Simulation summary

r²SCAN run on La₂Pd₃CuSn₄ [P4̄m2, #115] finished: resistivity times mean free path along worst axis = 22.0 ×10⁻¹⁶ Ω m²